First-principles data

[r2SCAN meta-GGA] tetragonal Zr12AgAl3 (P4/mmm, tetragonal): mean Bader basin volume (Zr) = 19.7 Å³, mean Bader basin volume (Ag) = 26.7 Å³, mean Bader basin volume (Al) = 24.3 Å³
[r2SCAN meta-GGA] cubic ZrPdAuGa (F-43m, cubic): mean Bader basin volume (Zr) = 13.1 Å³, mean Bader basin volume (Pd) = 19.3 Å³, mean Bader basin volume (Au) = 21.9 Å³, mean Bader basin volume (Ga) = 14.8 Å³
[r2SCAN meta-GGA] orthorhombic Ca6Al2Bi (Immm, orthorhombic): mean Bader basin volume (Ca) = 20.6 Å³, mean Bader basin volume (Al) = 49.1 Å³, mean Bader basin volume (Bi) = 65.5 Å³
[r²SCAN+U+rVV10] monoclinic NaWBr6 (C2/c, monoclinic): mean Bader basin volume (Na) = 10.8 Å³, mean Bader basin volume (W) = 13.3 Å³, mean Bader basin volume (Br) = 35.8 Å³
[r²SCAN+rVV10] orthorhombic Ba2ZnPuS5 (Cmc21, orthorhombic): mean Bader basin volume (Ba) = 25.9 Å³, mean Bader basin volume (Zn) = 13.4 Å³, mean Bader basin volume (Pu) = 18.8 Å³, mean Bader basin volume (S) = 29.7 Å³
[r2SCAN meta-GGA] CaPtCuAl5 (Imm2): mean Bader basin volume (Ca) = 14.3 Å³, mean Bader basin volume (Pt) = 38.6 Å³, mean Bader basin volume (Cu) = 28.6 Å³, mean Bader basin volume (Al) = 12.0 Å³
[r²SCAN+rVV10] C12H10N2O4SZn (C2/c): mean Bader basin volume (N) = 13.6 Å³, mean Bader basin volume (H) = 5.9 Å³, mean Bader basin volume (Zn) = 11.1 Å³, mean Bader basin volume (C) = 10.5 Å³, mean Bader basin volume (O) = 17.5 Å³, mean Bader basin volume (S) = 3.6 Å³
[r²SCAN+U] orthorhombic Ba2FeScO5 (Cmc21, orthorhombic): mean Bader basin volume (Ba) = 22.7 Å³, mean Bader basin volume (Fe) = 9.7 Å³, mean Bader basin volume (Sc) = 8.9 Å³, mean Bader basin volume (O) = 15.3 Å³